DFT results

Hf6RhAs2 (#189) was studied in r2SCAN, where its average Hf Bader charge equals 1.02 e, its average Rh Bader charge equals -2.38 e and its average As Bader charge equals -1.87 e.